crystal & space group & theory & result \\
\hline
monoclinic Fe9Ge & C2/m, monoclinic & DFT (PBEsol) & total magnetic moment 19.05 μB per formula unit \\
monoclinic LiBO2 & C2/m, monoclinic & r2SCAN meta-GGA & total magnetic moment per formula unit 0.00 μB \\
tetragonal U2O2Te & I4/mmm, tetragonal & r2SCAN meta-GGA & total magnetic moment per formula unit 6.0 μB \\
rhombohedral Li7BiO6 & R3, rhombohedral & r2SCANh & total spin moment 0.00 μB/formula unit \\
tetragonal Ta2S & P4/nmm, tetragonal & r2SCAN+rVV10 & total magnetic moment per formula unit 0.00 μB \\
monoclinic InSbO2F4 & P2/c, monoclinic & r2SCAN+rVV10 & total spin moment 0.00 μB per formula unit \\
rhombohedral KAmSe2 & R-3m, rhombohedral & r2SCAN+rVV10 & net magnetic moment 6.0 μB/formula unit \\
triclinic Y2Mg7S10 & P-1, triclinic & HSE06 hybrid DFT & net magnetic moment 0.00 μB/formula unit \\
Ti16Ga7C8Cl & P-6m2 & DFT (PBEsol) & magnetic moment 0.00 μB/formula unit \\
monoclinic Ti3Pt7 & C2/m, monoclinic & r2SCAN meta-GGA & net magnetic moment per formula unit 0.00 μB \\
LaIrSbO6 & P312 & PBEsol+U+SOC & magnetic moment 0.18 μB/formula unit \\
Zr4Ru5Rh2As6 & I-4m2 & DFT (PBE) & magnetic moment per formula unit 0.00 μB \\